{"compound": "WMo2S2Se2Te2", "space_group": "P3m1", "method": "PET-OMat-S+D3(BJ) (machine-learned potential)", "unit-cell volume (9 atoms) [Å³]": 187.9}
{"compound": "Ba2CdP2", "space_group": "Cmc21", "method": "DFT (r2SCAN)", "unit cell volume [Å³]": 615.6, "number of formula units Z": 4}